Simulation summary

Within MACE-MPA-0 (machine-learned potential), HfSn$_2$SiO$_8$ [No. 59] is found to have a cell volume (Z = 2) of 272.4 Å³ and a volume per atom of 11.35 Å³.
Within rev-vdW-DF2, boron phosphide (BP) [No. 194] is found to have a cell volume (Z = 2) of 63.84 Å³.
PbHg$_2$SeTe$_2$ [No. 156] was studied in r2SCAN+rVV10, where its volume of the conventional unit cell (Z = 1) equals 167.8 Å³ and its volume per atom equals 27.97 Å³.
Within r²SCAN, magnesium chromate (MgCrO$_4$) [No. 63] is found to have a unit cell volume of 288.2 Å³, a number of formula units Z of 4 and a volume per atom of 12.01 Å³.
ZrAuPb [No. 187] was studied in HSE06, where its conventional cell volume equals 130.1 Å³ and its number of atoms in the cell equals 6.
Within MACE-MPA-0 (machine-learned potential), CoAuB$_2$ [No. 38] is found to have a volume of the conventional unit cell of 80.73 Å³ and a number of formula units Z of 2.
Co9InSn2 [P4/mmm] was studied in PBEsol, where its unit cell volume (Z = 1) equals 149.7 Å³ and its volume per atom equals 12.48 Å³.
Within HSE06, Ag2HgSiTe4 [I-42m] is found to have a cell volume V (Z = 2) of 506.8 Å³.
Within r²SCAN, KScSi$_2$O$_6$ [No. 15] is found to have a volume of the unit cell of 482.8 Å³ and a number of atoms in the cell of 40.
Within PET-OMAD-S (machine-learned potential), Au$_2$ZnSnSe$_4$ [No. 5] is found to have a unit cell volume of 407.4 Å³ and a number of atoms in the cell of 16.
TlBi$_4$S$_7$ [No. 164] was studied in r2SCAN+rVV10, where its unit-cell volume (Z = 1) equals 309.1 Å³.
Within MACE-MPA-0 (machine-learned potential), Mg$_3$ZnGe$_2$O$_8$ [No. 166] is found to have a unit cell volume (hexagonal axes) of 445.6 Å³ and a number of formula units Z of 3.
Within r2SCAN+rVV10, PdSn$_4$Se$_3$ [No. 6] is found to have a volume of the conventional unit cell of 198.0 Å³ and a number of formula units Z of 1.
Rb$_2$YAcS$_4$ [No. 10] was studied in r2SCAN+rVV10, where its cell volume V (Z = 1) equals 238.2 Å³ and its volume per atom equals 29.77 Å³.
Within r2SCAN+U, Rb$_2$WF$_7$ [No. 31] is found to have a cell volume V (Z = 2) of 365.8 Å³.
Within r2SCAN+rVV10, PbZnO$_2$ [No. 99] is found to have a conventional cell volume of 205.8 Å³, a number of atoms in the cell of 12 and a volume per atom of 17.15 Å³.
Zr$_3$In [No. 139] was studied in PBE, where its unit cell volume (8 atoms) equals 180.8 Å³.
Co$_3$Pd$_2$Ni [No. 74] was studied in r²SCAN, where its cell volume equals 298.1 Å³, its number of formula units Z equals 4 and its volume per atom equals 12.42 Å³.
Within PET-OMat-S (machine-learned potential), CaAuBi [P4/nmm] is found to have a cell volume of 168.6 Å³ and a number of atoms in the cell of 6.
Cs$_2$Cu$_3$InF$_{12}$ [No. 12] was studied in r²SCAN, where its conventional cell volume equals 568.8 Å³ and its number of formula units Z equals 2.
B1 cadmium(II) oxide was studied in HSE06+D3(BJ), where its unit-cell volume (Z = 4) equals 101.2 Å³ and its volume per atom equals 12.65 Å³.
Bi2O2S [I4/mmm] was studied in r²SCAN, where its unit-cell volume equals 177.3 Å³ and its number of formula units Z equals 2.
pyrite-type ruthenium disulphide was studied in SevenNet-0 (machine-learned potential), where its cell volume V (Z = 4) equals 181.0 Å³ and its volume per atom equals 15.08 Å³.
Within OFR2, MgPd$_2$Ag [No. 225] is found to have a unit-cell volume of 248.1 Å³ and a number of atoms in the cell of 16.